- HfZrSi [No. 129]: r2SCAN conventional cell volume (6 atoms) 114.9 Å³